Computed values

r²SCAN predicts that orthorhombic Y-Au-Sn compound Y2Au2Sn3 [Cmcm] has a N(EF) including spin-orbit coupling of 0.30 per eV per atom.